Task: estimate the rev-vdW-DF2 result for Hf₅S₃Se₇ (Cm).
Answer: volume of the conventional unit cell 717.9 Å³ and number of formula units Z 2